r2SCAN predicts that cubic TiPtAuZn in No. 216 has an energy above hull of 78 meV/atom, a cohesive energy of 4.40 eV/atom, a states at Fermi level of 0.66 per eV per atom, an unenhanced Sommerfeld coefficient of 6.20 mJ/(mol K²), a density of 13.47 g/cm³ and a formation energy with spin-orbit coupling of -0.584 eV/atom. r2SCAN gives ThScZn2Ga2 in P-3m1 an energy above hull of 1 meV/atom, a cohesive energy of 3.69 eV/atom, a states at Fermi level of 0.45 per eV per atom, an unenhanced Sommerfeld coefficient of 6.42 mJ/(mol K²), a density of 7.80 g/cm³ and a formation energy with spin-orbit coupling of -0.590 eV/atom. r2SCAN predicts that orthorhombic CaFeIn<sub>4</sub> in No. 51 has an energy above hull of 119 meV/atom, a cohesive energy of 2.90 eV/atom, a states at Fermi level of 0.31 per eV per atom, an unenhanced Sommerfeld coefficient of 4.38 mJ/(mol K²) and a density of 6.62 g/cm³. r2SCAN predicts that hexagonal Cu<sub>7</sub>Zn<sub>2</sub> in No. 189 has an energy above hull of 42 meV/atom, a cohesive energy of 3.38 eV/atom, a states at Fermi level of 0.27 per eV per atom, an unenhanced Sommerfeld coefficient of 5.67 mJ/(mol K²) and a density of 8.90 g/cm³. r2SCAN gives LaZnGe2 in P21/m an energy above hull of 26 meV/atom, a cohesive energy of 3.89 eV/atom, a states at Fermi level of 0.30 per eV per atom, an unenhanced Sommerfeld coefficient of 2.80 mJ/(mol K²) and a density of 6.74 g/cm³. r2SCAN gives CsCl-type LiHg an energy above hull of 0.0 meV/atom, a cohesive energy of 1.40 eV/atom, a states at Fermi level of 0.29 per eV per atom, an unenhanced Sommerfeld coefficient of 1.38 mJ/(mol K²), a density of 9.61 g/cm³ and a formation energy with spin-orbit coupling of -0.416 eV/atom. As measured, LiHg (Pm-3m) has a formation enthalpy of -88 kJ/mol. r2SCAN gives orthorhombic Ti<sub>5</sub>Ru<sub>6</sub>Ga in No. 71 an energy above hull of 0.0 meV/atom, a cohesive energy of 6.14 eV/atom, a states at Fermi level of 0.24 per eV per atom, an unenhanced Sommerfeld coefficient of 6.8 mJ/(mol K²) and a density of 8.90 g/cm³. r2SCAN gives tetragonal Pd<sub>5</sub>ZnAl<sub>2</sub> in No. 139 an energy above hull of 60 meV/atom, a cohesive energy of 4.35 eV/atom, a states at Fermi level of 0.33 per eV per atom, an unenhanced Sommerfeld coefficient of 6.24 mJ/(mol K²) and a density of 9.43 g/cm³. r2SCAN gives hexagonal CaY<sub>2</sub>Al<sub>6</sub> in No. 191 an energy above hull of 64 meV/atom, a cohesive energy of 3.99 eV/atom, a states at Fermi level of 0.38 per eV per atom, an unenhanced Sommerfeld coefficient of 8.10 mJ/(mol K²) and a density of 3.27 g/cm³. r2SCAN gives tetragonal NiPdGaAl in No. 99 an energy above hull of 50 meV/atom, a cohesive energy of 4.41 eV/atom, a states at Fermi level of 0.34 per eV per atom, an unenhanced Sommerfeld coefficient of 3.20 mJ/(mol K²) and a density of 8.31 g/cm³. r2SCAN predicts that tetragonal Sr<sub>2</sub>NiScPO<sub>3</sub> in No. 129 has an energy above hull of 0.0 meV/atom, a cohesive energy of 5.65 eV/atom, a states at Fermi level of 0.18 per eV per atom, an unenhanced Sommerfeld coefficient of 3.28 mJ/(mol K²) and a density of 4.79 g/cm³. r2SCAN+rVV10 predicts that tetragonal Ba<sub>2</sub>Sr<sub>4</sub>Sb<sub>3</sub>O<sub>2</sub> in No. 139 has an energy above hull of 90 meV/atom, a cohesive energy of 4.27 eV/atom, a states at Fermi level of 0.48 per eV per atom, an unenhanced Sommerfeld coefficient of 12.5 mJ/(mol K²), a density of 4.91 g/cm³ and a formation energy with spin-orbit coupling of -1.883 eV/atom. r2SCAN gives tetragonal Ti<sub>2</sub>Ni<sub>2</sub>Pt in No. 127 an energy above hull of 18 meV/atom, a cohesive energy of 5.53 eV/atom, a states at Fermi level of 0.56 per eV per atom, an unenhanced Sommerfeld coefficient of 6.60 mJ/(mol K²), a density of 10.13 g/cm³ and a formation energy with spin-orbit coupling of -0.659 eV/atom. r2SCAN+rVV10 gives cubic Ce<sub>4</sub>As<sub>3</sub> in No. 220 an energy above hull of 19 meV/atom, a cohesive energy of 5.25 eV/atom, a states at Fermi level of 0.50 per eV per atom, an unenhanced Sommerfeld coefficient of 8.19 mJ/(mol K²) and a density of 7.00 g/cm³. Experiment gives it a density of 7.028 g/cm³ (anti-Th3P4 type, X-ray diffraction). r2SCAN gives orthorhombic Ca<sub>6</sub>Cu<sub>2</sub>Ag in No. 71 an energy above hull of 44 meV/atom, a cohesive energy of 2.66 eV/atom, a states at Fermi level of 0.78 per eV per atom, an unenhanced Sommerfeld coefficient of 16.47 mJ/(mol K²) and a density of 2.97 g/cm³. r2SCAN gives tetragonal ordered CaZn<sub>2</sub>In<sub>1.5</sub>Ga<sub>0.5</sub> in No. 115 an energy above hull of 83 meV/atom, a cohesive energy of 2.32 eV/atom, a states at Fermi level of 0.36 per eV per atom, an unenhanced Sommerfeld coefficient of 4.25 mJ/(mol K²) and a density of 5.80 g/cm³.